Calculated properties

Na4AgAu in P4/mcc | r2SCAN+rVV10 | shear elastic modulus: 11 GPa | E-modulus: 29 GPa
Y6AlGaSe4 in C2/m, +1.5% biaxial strain in the (001) plane, other dimensions held | r2SCAN meta-GGA | lowest zone-center optical phonon frequency (negative if imaginary): 84.28 cm⁻¹
TaCo3 in P63/mmc, (0001) surface, 8.2 Å film | DFT (PBEsol) | electron work function: 5.0 eV
ZrGeO4 in P4/nbm, +2% biaxial strain parallel to (001), zero out-of-plane strain | G0W0+BSE | binding energy of the lowest Q = 0 exciton: 0.645 eV | photon energy of the first optically allowed exciton resonance: 4.622 eV | RI at 589 nm (incl. excitons): 2.247
1T-CrS2 | r2SCAN+rVV10 | log-log slope of magnetic moment versus volume: 0.44 | B: 51.5 GPa
ordered Ga0.5Al1.5O3 in R-3 | r2SCAN meta-GGA | implicit (volume expansion) part of the temperature derivative of the energy gap at room temperature: -0.23 meV/K | band gap shift due to zero-point lattice expansion: -116 meV | band gap shift at room temperature due to zero-point and thermal lattice expansion: -148 meV
Bi2Sr5Te2S6 in P-3m1 | r2SCAN+rVV10 | bismuth electric field gradient (V_zz): 1.04 ×10²¹ V/m² | quadrupole asymmetry parameter for bismuth: 0.00 | magnitude of the Bi quadrupole coupling constant: 10.7 MHz | max. NQR freq. (Bi): 1.78 MHz | tellurium electric field gradient (V_zz): -1.71 ×10²¹ V/m² | quadrupole asymmetry parameter for tellurium: 0.00
amorphous Co74P21Ga5 | r2SCAN meta-GGA (remark: a learned potential made the glass) | specific heat capacity in the harmonic approximation at 500 K: 0.447 J/g·K | specific heat capacity in the harmonic approximation at 600 K: 0.453 J/g·K
AgPtAsS2 in Cmc21, (010) surface, ending in Ag over S | r2SCAN meta-GGA | average surface stress (f_xx + f_yy)/2 (positive in tension): -0.7 N/m
ordered Mn2CoSn0.5Si0.5 in P-4m2, 2/2 SL | MACE-MPA-0 (machine-learned potential) | volume per atom: 12 Å³/atom
Hf3Si2 in P4/mbm | r2SCAN meta-GGA | ħω_ph at 50% of cumulative ρ(77 K): 14 meV
Ru10Sr11O33 in P-1 | r2SCAN meta-GGA | shear elastic modulus: 81.1 GPa | E-modulus: 208 GPa | Poisson's ratio: 0.28 | volumetric mass density: 6.19 g/cm^3 | B: 161 GPa | elastic anisotropy index Aᵁ: 0.17
B in Pnnm, electrons | r2SCAN+SOC | S (900 K, doping 1e+18 cm⁻³): -706 μV K⁻¹ | S (900 K, doping 1e+19 cm⁻³): -508 μV K⁻¹ | S (900 K, doping 1e+20 cm⁻³): -311 μV K⁻¹ | S (900 K, doping 1e+21 cm⁻³): -129 μV K⁻¹
NaK2P in P63/mmc | DFT (PBEsol) | enthalpy of formation: -0.3 eV/atom
hexagonal perovskite NiBaO3 | r2SCAN+U | optical dielectric constant: 5.50 | n: 2.34 | linear birefringence: 0.682 | sub-gap reflectivity R: 0.162 | optical polarizability: 9.46 Å³ per formula unit | highest polar longitudinal optical phonon frequency: 668 cm⁻¹
ScMg4Sr in F-43m, uniaxial strain ε = +1.6% along [110] | HSE06 hybrid DFT | calculated electronic band gap: 0.0 eV
Au2BaGeS4(011) slab in C2221, top layer AuS, then 3 S, from the bulk band edges | HSE06 hybrid DFT | surface ionisation energy: 5.8 eV
Zn2PbSrO2S2 in P3m1, 2D sheet, layer number N = 1 | rev-vdW-DF2 (remark: doubtful) | surface ionisation energy: 7.0 eV
CdCaK2Sb2 in P-4m2, uniaxially strained by +2.4% along [100], zero transverse strain | DFT (PBEsol) | lowest zone-center optical phonon frequency (negative if imaginary): 69.31 cm⁻¹
BiNd2Te4 in Imma | r2SCAN+rVV10 | plasma energy (minimum over polarisation directions): 3.59 eV | principal plasma energy ratio ħω_p,mid/ħω_p,max: 1 | fraction of incident solar radiation absorbed by a flat surface: 53 % | T_vis (daylight, 10 nm thick film): 46 % | −ε′/ε″ (633 nm): 0.00 | reflectance at 633 nm: 32 %
NbWB in Cmcm | r2SCAN meta-GGA | N_4d(E_F) of Nb in states/(eV·Nb atom): 0.41 | N_5d(E_F) of W in states/(eV·W atom): 0.39 | N_2p(E_F) of B in states/(eV·B atom): 0.061
Ga5Zn2Hf in C2/m | r2SCAN meta-GGA | hafnium electric field gradient (V_zz): -5.57 ×10²¹ V/m² | quadrupole asymmetry parameter for hafnium: 0.69 | magnitude of the Hf quadrupole coupling constant: 454 MHz | max. NQR freq. (Hf): 92.3 MHz | zinc electric field gradient (V_zz): -6.07 ×10²¹ V/m² | quadrupole asymmetry parameter for zinc: 0.46
InBF4 in Pmn21, p-type conduction | HSE06+SOC | S (900 K, doping 1e+18 cm⁻³): 844 μV K⁻¹ | S (900 K, doping 1e+19 cm⁻³): 646 μV K⁻¹ | S (900 K, doping 1e+20 cm⁻³): 447 μV K⁻¹ | S (900 K, doping 1e+21 cm⁻³): 248 μV K⁻¹
Ni2MgBiO6 in R3 | r2SCAN+U | magnitude of the Mg quadrupole coupling constant: 3.63 MHz | max. NQR freq. (Mg): 1.09 MHz